Ga$_2$KCl$_7$ in Pna2$_1$
functional: r2SCAN+rVV10
remark: without LO-TO splitting
highest phonon wavenumber at q = 0 (without LO–TO splitting): 419 cm⁻¹

CdUTiO6 in P-31c
functional: r2SCAN
electron band mass: 29.00 m_e

La$_9$Sb$_{16}$Br$_3$ in P6$_3$/m
functional: r2SCAN+rVV10
electron band mass: 0.70 m_e

amorphous Ga$_{0.6}$Pr$_{0.4}$O$_{0.91}$N$_{0.39}$/GaN heterojunction
functional: r2SCAN with hybrid band edges
remark: a learned potential made the glass; 4f levels left out
hole injection barrier: 0.022 eV

chalcopyrite AlGaP$_2$, point defect H$_{\mathrm{i}}$, in the growth environment that most promotes this defect
functional: r2SCAN with HSE06 band edges
defect formation energy E^f for a mid-gap Fermi level: 2.20 eV

Mn5Co in Cmmm
functional: r2SCAN
ρ: 6.79 g/cm3

Sr$_3$Fe$_2$Se$_6$O$_{18}$ in R-3c, at T = 600 K
functional: r2SCAN+U
phonon frequency at which cumulative κ$_{lat}$ reaches 50% of the total: 41 cm⁻¹
phonon frequency at which cumulative κ$_{lat}$ reaches 90% of the total: 88 cm⁻¹

amorphous SiO2/largely crystalline HfO2 with an oxide layer of 75% Sn and 25% Mo
functional: r2SCAN
remark: a learned potential made the glass
shift in threshold voltage: -0.128 V
added thickness: 3.218 angstrom
(E − E$_{crystalline}$ oxide) per cation: 0.579 eV

NbLuSe$_4$ in C2/c
functional: PET-OMat-S (machine-learned potential)
mean atomic volume: 24 Å³ per atom

HfAu6Zn6 in P6/mmm
functional: r2SCAN
N(E$_F$): 0.21 per eV per atom

Ca2AgSb in P4/mmm
functional: r2SCAN+rVV10
N(E$_F$) including spin-orbit coupling: 0.28 per eV per atom

OsK$_2$O$_2$Cl$_4$ in I4/mmm
functional: r2SCAN
in-plane (ab) electron effective mass: 10 m_e
electron m* (∥ c): 8.1 m_e